First-principles data

r2SCAN+rVV10 with HSE06 band edges predicts that cubic Mg₂Si(111) covered by M-fergusonite PrNbO₄(010) (remark: 4f levels left out) has a valence band lineup (PrNbO₄ measured from Mg₂Si) of -4.74 eV and a conduction band lineup (PrNbO₄ measured from Mg₂Si) of -0.04 eV.
r2SCAN+rVV10 with HSE06 band edges gives cubic LaAlO₃(110) covered by monoclinic Bi₂In₄S₉(001), lattice match 2 a valence band lineup (Bi₂In₄S₉ measured from LaAlO₃) of 1.88 eV and a conduction band lineup (Bi₂In₄S₉ measured from LaAlO₃) of -0.682 eV.
r2SCAN+rVV10 with HSE06 band edges predicts that cubic BaS(100) covered by MoSi2-type OsAl₂(001) has a valence band lineup (OsAl₂ measured from BaS) of 2.42 eV and a conduction band lineup (OsAl₂ measured from BaS) of 0.393 eV.
r2SCAN+rVV10 with HSE06 band edges predicts that t-ZrO₂(100) covered by orthorhombic Zn₂SnO₄(100) [spinel (110)] has a valence band lineup (Zn₂SnO₄ measured from ZrO₂) of 1.02 eV and a conduction band lineup (Zn₂SnO₄ measured from ZrO₂) of -1.86 eV.
r2SCAN+rVV10 with HSE06 band edges gives rhombohedral MgTiO₃(101̄4) covered by cubic InP(110) a valence band lineup (InP measured from MgTiO₃) of 3.12 eV and a conduction band lineup (InP measured from MgTiO₃) of -0.77 eV.
r2SCAN+rVV10 with HSE06 band edges gives rhombohedral AgScO₂(011̄2) covered by rhombohedral In₆WO₁₂(123̄1̄) a valence band lineup (In₆WO₁₂ measured from AgScO₂) of -1.35 eV and a conduction band lineup (In₆WO₁₂ measured from AgScO₂) of -1.15 eV.
r2SCAN+rVV10 with HSE06 band edges predicts that cubic K₂O(111) covered by α-CaF₂(111) has a valence band lineup (CaF₂ measured from K₂O) of -6.92 eV and a conduction band lineup (CaF₂ measured from K₂O) of -0.647 eV.
r2SCAN+rVV10 with HSE06 band edges gives rhombohedral LiRhO₂(101̄4) covered by cubic InP(100) a valence band lineup (InP measured from LiRhO₂) of 0.58 eV and a conduction band lineup (InP measured from LiRhO₂) of -1.42 eV.
r2SCAN+rVV10 with HSE06 band edges gives R-3m Cs2O(0001) on Pm-3m BaSnO3(100), fit 2 a valence band lineup (Cs₂O measured from BaSnO₃) of 2.22 eV and a conduction band lineup (Cs₂O measured from BaSnO₃) of 1.91 eV.
r2SCAN+rVV10 with HSE06 band edges gives rhombohedral NaLuS₂(0001) covered by cubic BaSe(100) a valence band lineup (BaSe measured from NaLuS₂) of -0.0219 eV and a conduction band lineup (BaSe measured from NaLuS₂) of -0.602 eV.
r2SCAN+rVV10 with HSE06 band edges gives tetragonal CuInSe₂(103) covered by loellingite FeAs₂(010) a valence band lineup (FeAs₂ measured from CuInSe₂) of -0.263 eV and a conduction band lineup (FeAs₂ measured from CuInSe₂) of 0.319 eV.
r2SCAN+rVV10 with HSE06 band edges gives zircon-type HfSiO₄(100) covered by trigonal ZrSe₂(0001) a valence band lineup (ZrSe₂ measured from HfSiO₄) of 3.13 eV and a conduction band lineup (ZrSe₂ measured from HfSiO₄) of -3.32 eV.
r2SCAN+rVV10 with HSE06 band edges predicts that F-43m CdS(110) on F-43m YPtSb(110) has a valence band lineup (CdS measured from YPtSb) of -2.13 eV and a conduction band lineup (CdS measured from YPtSb) of -0.66 eV.
r2SCAN+rVV10 with HSE06 band edges predicts that orthorhombic CdP₂(100) covered by 4H SiC(112̄0) has a valence band lineup (SiC measured from CdP₂) of -0.70 eV and a conduction band lineup (SiC measured from CdP₂) of 0.32 eV.
r2SCAN+rVV10 with HSE06 band edges gives Fm-3m Rb2PtCl6(110) on Pa-3 MgTe2(110), fit 2 a valence band lineup (Rb₂PtCl₆ measured from MgTe₂) of -2.55 eV and a conduction band lineup (Rb₂PtCl₆ measured from MgTe₂) of -1.28 eV.
r2SCAN+rVV10 with HSE06 band edges gives cubic ZnGa₂O₄(100) covered by cubic Co₃O₄(100) a valence band lineup (Co₃O₄ measured from ZnGa₂O₄) of 1.37 eV and a conduction band lineup (Co₃O₄ measured from ZnGa₂O₄) of 0.15 eV.
r2SCAN+rVV10 with HSE06 band edges gives tetragonal Cs₂HgO₂(001) covered by hexagonal CaAgP(101̄0) a valence band lineup (CaAgP measured from Cs₂HgO₂) of 3.31 eV and a conduction band lineup (CaAgP measured from Cs₂HgO₂) of 0.04 eV.
r2SCAN+rVV10 with HSE06 band edges gives cubic ZnS(110) covered by orthorhombic MgB₇(001) a valence band lineup (MgB₇ measured from ZnS) of 1.11 eV and a conduction band lineup (MgB₇ measured from ZnS) of -0.139 eV.
r2SCAN+rVV10 with HSE06 band edges predicts that tetragonal GeO₂(100) covered by rhombohedral Bi₂GeTe₄(0001) has a valence band lineup (Bi₂GeTe₄ measured from GeO₂) of 3.78 eV.
r2SCAN+rVV10 with HSE06 band edges predicts that cubic AlP(110) covered by tetragonal Ba₂SnO₄(001) has a valence band lineup (Ba₂SnO₄ measured from AlP) of -0.875 eV and a conduction band lineup (Ba₂SnO₄ measured from AlP) of 1.28 eV.
r2SCAN+rVV10 with HSE06 band edges predicts that tetragonal CuGaSe₂(110) covered by cubic GaP(110) has a valence band lineup (GaP measured from CuGaSe₂) of -0.19 eV.
r2SCAN+rVV10 with HSE06 band edges predicts that B3 AlSb(111)B covered by rhombohedral MoS₂(0001) has a valence band lineup (MoS₂ measured from AlSb) of -0.76 eV and a conduction band lineup (MoS₂ measured from AlSb) of -0.90 eV.
r2SCAN+rVV10 with HSE06 band edges predicts that monoclinic SrAl₄O₇(001) covered by zinc-blende BN(110) has a valence band lineup (BN measured from SrAl₄O₇) of 2.08 eV and a conduction band lineup (BN measured from SrAl₄O₇) of 2.28 eV.
r2SCAN+rVV10 with HSE06 band edges predicts that hexagonal LaSeF(101̄2) covered by orthorhombic Na₂S₅(110) has a valence band lineup (Na₂S₅ measured from LaSeF) of -0.19 eV and a conduction band lineup (Na₂S₅ measured from LaSeF) of 0.14 eV.
r2SCAN+rVV10 with HSE06 band edges predicts that hexagonal MoSe₂(0001) covered by orthorhombic P(010) has a valence band lineup (P measured from MoSe₂) of 0.87 eV and a conduction band lineup (P measured from MoSe₂) of -0.14 eV.
r2SCAN+rVV10 with HSE06 band edges gives SiC(110) (F4̄3m) covered by tetragonal CdSnAs₂(110) a valence band lineup (CdSnAs₂ measured from SiC) of 1.21 eV and a conduction band lineup (CdSnAs₂ measured from SiC) of -0.825 eV.
r2SCAN+rVV10 with HSE06 band edges gives tetragonal ZnGeAs₂(110) covered by tetragonal MgSiAs₂(110), lattice match 2 (remark: this method missed its lab check) a valence band lineup (MgSiAs₂ measured from ZnGeAs₂) of -0.67 eV and a conduction band lineup (MgSiAs₂ measured from ZnGeAs₂) of 0.07 eV.
r2SCAN+rVV10 with HSE06 band edges gives Pmc21 InGaN2(100) [wurtzite (11-20)] on F-43m BN(100) a valence band lineup (InGaN₂ measured from BN) of -0.353 eV and a conduction band lineup (InGaN₂ measured from BN) of -4.55 eV.
r2SCAN+rVV10 with HSE06 band edges gives tetragonal Ba₂OTe(001) covered by tetragonal TlInTe₂(110) a valence band lineup (TlInTe₂ measured from Ba₂OTe) of 0.37 eV and a conduction band lineup (TlInTe₂ measured from Ba₂OTe) of -1.13 eV.
r2SCAN+rVV10 with HSE06 band edges gives matlockite-type PbBrF(001) covered by trigonal SrMg₂As₂(101̄1) a valence band lineup (SrMg₂As₂ measured from PbBrF) of 3.21 eV and a conduction band lineup (SrMg₂As₂ measured from PbBrF) of 1.80 eV.
r2SCAN+rVV10 with HSE06 band edges gives rhombohedral Sb₂TeSe₂(0001) covered by monoclinic XeF₃(101̄) a valence band lineup (XeF₃ measured from Sb₂TeSe₂) of -3.45 eV.
r2SCAN+rVV10 with HSE06 band edges predicts that cubic FeS₂(100) covered by orthorhombic SrBi₂Ta₂O₉(100) has a valence band lineup (SrBi₂Ta₂O₉ measured from FeS₂) of -1.26 eV and a conduction band lineup (SrBi₂Ta₂O₉ measured from FeS₂) of 0.24 eV.